crystal & space group & method & linear specific heat coefficient γ [mJ/(mol K²)] \\
\hline
Ti₂Co₄Al₃ & P-3m1 & PBEsol+DMFT & 35.883 \\